r2SCAN with HSE06 band edges gives a Li-for-Ca substitution (Li_Ca) in HfCa6O8 in No. 225 (remark: further charges may be stable) a luminescence band width at 300 K for capture of an electron by the defect with charge 0 of 0.66 eV. r2SCAN meta-GGA predicts that V2CdCeO8 in No. 119 has a distance to the convex hull of 0.0 meV/atom, an E_coh per atom of 5.76 eV/atom and a density of 4.95 g/cm3.